Within r²SCAN, TlSH [Cmcm] is found to have a unit cell volume (Z = 4) of 267.5 Å³.

Ir2CoNi [I-4m2] was studied in PET-OMat-S (machine-learned potential), where its unit-cell volume equals 101.1 Å³ and its number of atoms in the cell equals 8.

Within r²SCAN, cubic U4Ru7As6 (uranium ruthenium arsenide) [Im-3m, cubic] is found to have a unit cell volume (Z = 2) of 581.7 Å³ and a volume per atom of 17.11 Å³.

trigonal CdSSeZn [P3m1, trigonal] was studied in PET-OMat-S (machine-learned potential), where its unit-cell volume (8 atoms) equals 198.9 Å³.

Within PBEsol, tetragonal AsCa4ClSSe [I-4m2, tetragonal] is found to have a unit-cell volume of 389.5 Å³ and a number of atoms in the cell of 16.

Within PBEsol, cubic S3TeZn4 [P-43m, cubic] is found to have a unit cell volume of 170.1 Å³ and a number of formula units Z of 1.

monoclinic As2CaSe4 [C2/c, monoclinic] was studied in r²SCAN, where its unit-cell volume equals 783.4 Å³, its number of formula units Z equals 4 and its volume per atom equals 27.98 Å³.

Within HSE06, antifluorite Li2S is found to have a conventional cell volume (Z = 4) of 182.8 Å³.

Within HSE06, β-H3KSi [Pnma, orthorhombic] is found to have a cell volume (Z = 4) of 328.0 Å³ and a volume per atom of 16.40 Å³.

Within r²SCAN, orthorhombic WTc3AlB4 (tungsten technetium aluminum boride) [Imm2, orthorhombic] is found to have a conventional cell volume (Z = 2) of 185.6 Å³ and a volume per atom of 10.31 Å³.

monoclinic Sr4MnFeO6 (strontium manganese iron oxide) [Cc, monoclinic] was studied in PBE+U, where its unit cell volume equals 764.6 Å³, its number of atoms in the cell equals 48 and its volume per atom equals 15.93 Å³.

tetragonal BCo2LaSi [I4mm, tetragonal] was studied in HSE06, where its unit cell volume equals 146.4 Å³ and its number of formula units Z equals 2.

Within r²SCAN, monoclinic La2Pt4B (lanthanum platinum boride) [C2/m, monoclinic] is found to have a volume of the conventional unit cell of 530.3 Å³ and a number of formula units Z of 4.

Within HSE06, trigonal Cd3Se2Te [P3m1, trigonal] is found to have a volume of the conventional unit cell (6 atoms) of 186.3 Å³.

orthorhombic GeNa2O3 [Cmc21, orthorhombic] was studied in r²SCAN, where its cell volume (Z = 4) equals 329.8 Å³.

Within r²SCAN, rhombohedral Be2Se3TeZn2 [R3m, rhombohedral] is found to have a unit cell volume (hexagonal axes) of 512.9 Å³ and a number of formula units Z of 3.